{"formula": "B2 PdCu", "sg": "Pm-3m", "xc": "r2SCAN meta-GGA", "scattering efficiency of the most intense Raman band [×10⁻⁹ per cm per sr]": 0, "Raman scattering efficiency integrated over the whole spectrum [×10⁻⁹ per cm per sr]": 0}
{"formula": "ThPb3", "sg": "Pm-3m", "xc": "r2SCAN meta-GGA", "scattering efficiency of the most intense Raman band [×10⁻⁹ per cm per sr]": 0, "Raman scattering efficiency integrated over the whole spectrum [×10⁻⁹ per cm per sr]": 0}